Computed values

Within r2SCAN, half-Heusler CoMnTe is found to have a unit cell volume (Z = 4) of 199.7 Å³.
trigonal Hf₄TiSSe₉ (space group P3m1) was studied in rVV10, where its unit cell volume (15 atoms) equals 372.4 Å³.
Within PBE, orthorhombic CSi₂ (space group Imm2) is found to have a unit cell volume (12 atoms) of 156.7 Å³ and a volume per atom of 13.06 Å³.
Within optB86b-vdW, trigonal Bi₄SnTe₇ (space group P-3m1) is found to have a unit cell volume (Z = 1) of 410.8 Å³.
Within r2SCAN+U, triclinic LiMn₂O₂(PO₄) (space group P-1) is found to have a unit cell volume of 209.0 Å³ and a number of atoms in the cell of 20.
Within PET-OMat-S (machine-learned potential), tetragonal La₂ScYO₆ (space group P4/mmm) is found to have a unit cell volume of 148.1 Å³ and a number of formula units Z of 1.
Within r2SCAN, Ir5Pt4 (space group I4/mmm) is found to have a unit cell volume (18 atoms) of 264.6 Å³ and a volume per atom of 14.70 Å³.
Within optB88-vdW, orthorhombic Ta₃VS₁₀ (space group Pmm2) is found to have a unit cell volume (Z = 1) of 308.6 Å³.
hexagonal HfZr₂ (space group P6/mmm) was studied in r2SCAN, where its unit cell volume equals 67.92 Å³ and its number of atoms in the cell equals 3.
orthorhombic AgCd₂AlS₄ (space group Aem2) was studied in PBEsol, where its unit cell volume (32 atoms) equals 727.2 Å³.
orthorhombic FeCo₂NiB₂ (space group Fmm2) was studied in r2SCAN, where its unit cell volume equals 210.4 Å³ and its number of atoms in the cell equals 24.
Within PET-OMat-S+D3(BJ) (machine-learned potential), monoclinic WMo₂Se₄Te₂ (space group Cm) is found to have a unit cell volume (Z = 2) of 383.4 Å³ and a volume per atom of 21.30 Å³.
Within r2SCAN, monoclinic Rb₂WO₄ (space group C2/m) is found to have a unit cell volume (28 atoms) of 572.0 Å³.
tetragonal CaAuAgGe₂ (space group I-4m2) was studied in PBEsol, where its unit cell volume (10 atoms) equals 199.2 Å³ and its volume per atom equals 19.92 Å³.
rhombohedral PbZrN₂ (space group R-3m) was studied in r2SCAN, where its unit cell volume (hexagonal axes, Z = 3) equals 177.8 Å³ and its volume per atom equals 14.82 Å³.
BaSr3Pu2N6 (space group C2/m) was studied in r2SCAN, where its unit cell volume equals 426.5 Å³ and its number of atoms in the cell equals 24.